DFT results

1. potassium strontium zinc selenide K$_{2}$SrZn$_{2}$Se$_{4}$ [No. 12]: DFT-r2SCAN cell volume (18 atoms) 513.3 Å³, volume per atom 28.52 Å³
2. AsGeLaRu$_{2}$ [No. 107]: PET-OMat-S (machine-learned potential) cell volume 189.8 Å³, number of atoms in the cell 10
3. Cs2HgTe [Fm-3m]: vdW-DF-C09 cell volume (16 atoms) 647.8 Å³
4. NbS$_{2}$Se$_{2}$V [No. 164]: rVV10 cell volume 122.0 Å³, number of atoms in the cell 6
5. Cd2ZnSe2S [Imm2]: DFT-r2SCAN cell volume (12 atoms) 305.2 Å³
6. β-AsLiO$_{6}$U: DFT-r2SCAN cell volume (18 atoms) 261.0 Å³, volume per atom 14.50 Å³
7. B2 NbRu [No. 221]: DFT-PBEsol cell volume 30.86 Å³, number of formula units Z 1
8. AsBi$_{2}$Ga$_{4}$Sb [No. 82]: PET-OMat-S (machine-learned potential) cell volume 480.4 Å³, number of atoms in the cell 16, volume per atom 30.02 Å³
9. indium gallium nitride In$_{3}$GaN$_{4}$ [No. 156]: DFT-PBE cell volume 120.1 Å³, number of formula units Z 1
10. LiCuH2 [P4/mmm]: PET-MAD-S 1.6 (machine-learned potential) cell volume (4 atoms) 28.54 Å³
11. Ca$_{2}$CoCu$_{2}$O$_{2}$S$_{2}$ [No. 139]: MACE-MPA-0 (machine-learned potential) (remark: doubtful: it relaxed to a cell whose proportions differ from the given one's by over 8%) cell volume 261.9 Å³, number of formula units Z 2
12. Co$_{4}$MoNb$_{2}$Ta$_{4}$W [No. 38]: DFT-r2SCAN cell volume 359.1 Å³, number of formula units Z 2